Crystal & Symmetry & Theory & Heat capacity at 50 K and constant volume [J/(mol K)] & Heat capacity at 100 K and constant volume [J/(mol K)] & Heat capacity at 200 K and constant volume [J/(mol K)] & Heat capacity at 298 K and constant volume [J/(mol K)] & Heat capacity at 600 K and constant volume [J/(mol K)] & Heat capacity at 1000 K and constant volume [J/(mol K)] & experiment \\
\hline
CaInF3 & R3m, rhombohedral & r²SCAN & 36.0 & 71.0 & 103.0 & 114.0 & 122.0 & 123.5 & - \\
Cu2CdSiSe3S & Cm, monoclinic & r²SCAN & 67.2 & 124.0 & 169.6 & 184.0 & 195.2 & 198.4 & - \\
Co4SnS8 & F-43m, cubic & r²SCAN & 39 & 125 & 239 & 281 & 312 & 320 & - \\
SrMoF7 & P21, monoclinic & r2SCAN+U & 45.0 & 93.6 & 155.7 & 185.4 & 213.3 & 220.5 & - \\
Rb2V3O8 & P4bm, tetragonal & r2SCAN+U & 73 & 133 & 205 & 244 & 295 & 313 & - \\
Ag2MnCr2S6 & C2/m, monoclinic & r²SCAN & 60 & 130 & 214 & 244 & 266 & 272 & - \\
Zn2P2S7 & C2, monoclinic & r²SCAN & 59 & 126 & 201 & 233 & 263 & 270 & - \\
Cu4O(PO4)2 & Pnma, orthorhombic & r²SCAN & 45 & 114 & 206 & 260 & 332 & 357 & - \\
CaBi4O9 & P2/c & r²SCAN & 69 & 146 & 242 & 288 & 332 & 343 & - \\
Sr4Zn6F19 & I23, cubic & r²SCAN & 145 & 371 & 586 & 652 & 705 & 716 & - \\
SrCaZnSb2 & Cmc21 & r2SCAN+rVV10 & 54.5 & 95.5 & 116.0 & 120.5 & 123.5 & 124.5 & - \\
BaLa2Se4 & Cmcm, orthorhombic & r2SCAN+rVV10 & 84.0 & 139.3 & 164.5 & 170.1 & 173.6 & 174.3 & - \\
BaZn(BO3)F & P-6, hexagonal & r²SCAN & 32.9 & 70.0 & 107.8 & 127.4 & 155.4 & 166.6 & - \\
PtSe2 (platinum diselenide) & R-3m, rhombohedral & r2SCAN+rVV10 & 19.8 & 46.8 & 65.7 & 70.5 & 73.8 & 74.4 & - \\
alpha-aluminium oxyhydroxide (AlO(OH)) & - & r²SCAN & 1.2 & 9.2 & 34.0 & 52.0 & 76.4 & 87.2 & heat capacity 106.19 J/(mol K) for Al2O3(H2O) (diaspore, 298 K) \\
LaIrGe & I41md, tetragonal & r²SCAN & 35.4 & 57.3 & 69.3 & 72.3 & 74.1 & 74.7 & - \\